{"formula": "La6MgZn2", "sg": "Immm, No. 71", "xc": "DFT-r2SCAN", "volume [Å³/atom]": 31.8}
{"formula": "Y4SnTe4", "sg": "C2/m, No. 12", "case": "at 600 K", "xc": "r2SCAN+rVV10", "remark": "metallic, and in good metals electrons carry most of the heat; the lattice part leaves out scattering by electrons, so may be too high", "lattice thermal conductivity (a) [W/(m K)]": 1.7, "lattice thermal conductivity (b) [W/(m K)]": 3.0, "lattice thermal conductivity (c) [W/(m K)]": 1.9}
{"formula": "SiS2", "sg": "P21/c", "case": "In substituting for Si, 1 in 12", "xc": "SevenNet-0+D3(BJ) (machine-learned potential)", "substitution energy [eV]": 1.08}
{"formula": "CaRuRhB2", "sg": "I-4m2, No. 119", "xc": "DFT-r2SCAN", "reflectance (450 nm) [%]": 29, "reflectance (550 nm) [%]": 41, "reflectance (633 nm) [%]": 39, "reflectance (650 nm) [%]": 38}
{"formula": "La2MnN3", "sg": "Immm, No. 71", "xc": "DFT-r2SCAN", "magnetic moment [μB/atom]": 0.00}
{"formula": "Si2Te", "sg": "Cmcm, No. 63", "xc": "r2SCAN+rVV10", "elastic constant (C44) [GPa]": 31.2, "elastic constant (C55) [GPa]": 16.9, "elastic constant (C66) [GPa]": 6.1}
{"formula": "MgZn2S3", "sg": "Cmc21", "xc": "a calculation of effective masses (r2SCAN on HSE06's structure, without spin-orbit coupling)", "holes' distance to the next band at their edge [eV]": 0.01}
{"formula": "RbPuGe2Cl8", "sg": "P-1, No. 2", "xc": "r2SCAN+rVV10", "electron mass (at 14° from [1−10]) [m_e]": 12}
{"formula": "MgMo2O4", "sg": "Fd-3m, No. 227", "case": "temperature: 300, mass of: Mg, mass: 40.1", "xc": "Boltzmann equation in r2SCAN+U, with Mg's mass set to 40.1", "remark": "without scattering by spins", "lattice thermal conductivity along b at 300 K by the Boltzmann equation in r2SCAN+U, with one element's mass changed [W/(m K)]": 31.41, "lattice thermal conductivity along c at 300 K by the Boltzmann equation in r2SCAN+U, with one element's mass changed [W/(m K)]": 31.41}
{"formula": "LiNbO3-type LiTaO3", "xc": "DFT-r2SCAN", "electron self-trapping energy [eV]": 0.17, "depth of the self-trapped electron's level [eV]": 0.90}
{"formula": "HfCuSi", "sg": "Pnma, No. 62", "case": "(001) surface, terminated by Cu over Si", "xc": "DFT-r2SCAN", "work function [eV]": 4.56}
{"formula": "AgCu2PS4", "sg": "I-42m, No. 121", "case": "As atom occupying a S lattice site (AsS)", "xc": "r2SCAN with HSE06 band edges", "emission width at 300 K (hole capture at charge -1) [eV]": 0.21}
{"formula": "Sb4O7", "sg": "P-1, No. 2", "xc": "DFT-r2SCAN", "density [g/cm³]": 6.078, "mean distance to the nearest neighbour [Å]": 1.985, "lattice constant a [Å]": 6.633, "lattice constant b [Å]": 7.396, "lattice constant c [Å]": 7.426, "mean distance from the Sb site to its first shell of neighbours [Å]": 2.209}
{"formula": "MoSnSSe3", "sg": "P3m1", "xc": "r2SCAN+rVV10", "volume [Å³/atom]": 22.3}
{"formula": "MnHf3Se6", "sg": "R-3", "xc": "DFT-r2SCAN", "remark": "metallic, and in good metals electrons carry most of the heat", "bulk over shear modulus": 1.47, "longitudinal sound speed [km/s]": 3.67, "transverse sound speed [km/s]": 2.19, "mean sound speed [km/s]": 2.42, "Debye temperature [K]": 254, "minimum lattice thermal conductivity [W/(m K)]": 0.55}
{"formula": "Si", "case": "Sn migration by the vacancy mechanism, diamond-cubic, on Si's site, paired with a vacancy of Si, charge 0", "xc": "RPA+ on r2SCAN's orbitals", "remark": "In r2SCAN, at the lowest form, the triplet lies only +0.04 eV from the closed shell before it relaxes, and it has a path only in the smaller cell; this method missed its lab check", "migration barrier (in all three dimensions) [eV]": 1.55}
{"formula": "RbPrSeS", "sg": "R3m, No. 160", "xc": "r2SCAN+rVV10", "electron effective mass [m_e]": 0.55}
{"formula": "zircon-type LuVO4", "sg": "I4_1/amd, No. 141", "case": "interstitial O (O(i))", "xc": "r2SCAN with HSE06 band edges", "zero phonon line (hole capture at charge -2) [eV]": 3.06, "relaxation energy (hole capture at charge -2) [eV]": 1.27, "mean phonon energy (hole capture at charge -2) [meV]": 46, "lower bound on the Huang Rhys factor (hole capture at charge -2)": 27.7, "classical barrier to nonradiative capture (hole capture at charge -2) [eV]": 0.63, "emission peak if radiative (hole capture at charge -2) [eV]": 1.79}
{"formula": "PbCdF6", "sg": "R-3, No. 148", "xc": "r2SCAN shifted to the HSE06 gap", "onset of direct absorption at 1 per μm [eV]": 4.83, "calculated onset above band gap [eV]": 0.53, "onset of direct absorption at 10 per μm [eV]": 5.37, "direct absorption at 589 nm [per μm]": 0.00, "efficiency of an ideal solar cell 0.5 μm thick by direct absorption [%]": 0.0}
{"formula": "alpha-Si3N4", "sg": "P31c", "case": "As on Si's site, site 6c at 0.08 0.51 0, in the growth that favours it most", "xc": "r2SCAN with HSE06 band edges", "remark": "further charges may be stable", "formation energy with Fermi level in mid gap [eV]": 3.94}
{"formula": "RbLiTeCl6", "sg": "P312, No. 149", "case": "(11-20) surface, 9.9 Å film", "xc": "HSE12s", "calculated smallest direct gap [eV]": 3.152}
{"formula": "AsOF3", "sg": "P1, No. 1", "xc": "r2SCAN+rVV10", "energy above hull [meV/atom]": 6, "cohesive energy [eV/atom]": 3.71, "density [g/cm³]": 3.87}
{"formula": "NaCaTlSi", "sg": "F-43m, No. 216", "xc": "mBJ", "remark": "doubtful: the gap is so narrow that the bands may be inverted", "electron effective mass [m_e]": 0.15}
{"formula": "RbTl2PaTe4", "sg": "P2/m, No. 10", "xc": "r2SCAN+rVV10", "calculated band gap [eV]": 0.38}
{"formula": "BaZn2(PO4)2", "sg": "P2_1/c, No. 14", "xc": "DFT-r2SCAN", "field gradient Vzz (Ba) [×10²¹ V/m²]": -7.09, "field gradient's asymmetry (Ba)": 0.97, "quadrupole coupling size (Ba) [MHz]": 40.5, "highest NQR line (Ba) [MHz]": 23.2}
{"formula": "RbCu2RhCl8", "sg": "P-3", "xc": "r2SCAN+rVV10", "magnetisation [T]": 0.085}
{"formula": "Zr6O", "sg": "P-31m, No. 162", "xc": "DFT-r2SCAN", "remark": "without LO-TO splitting", "highest zone-center phonon [cm-1]": 400}
{"formula": "TiMo3S6Te2", "sg": "P3m1", "xc": "rev-vdW-DF2", "calculated band gap [eV]": 0.00}
{"formula": "KScIn2Br6", "sg": "R3, No. 146", "case": "at 1.5 GPa", "xc": "GW (G₀W₀@PBEsol)", "calculated band gap [eV]": 4.43}
{"formula": "Nd2Co3Al9", "sg": "Cmcm, No. 63", "case": "(100) surface, no spin", "xc": "DFT-r2SCAN", "work function [eV]": 3.72}
{"formula": "Y4Ru2Au", "sg": "R-3m", "xc": "DFT-r2SCAN", "elastic constant (C11) [GPa]": 128, "elastic constant (C12) [GPa]": 70.8, "elastic constant (C13) [GPa]": 73.7, "elastic constant (C33) [GPa]": 118, "elastic constant (C44) [GPa]": 44.9, "elastic constant (C14) [GPa]": 14.4}
{"formula": "BeCd5Te6", "sg": "P3m1", "case": "+2.4% biaxial strain in the (11-20) plane, other dimensions held", "xc": "TPSS", "calculated band gap [eV]": 0.82}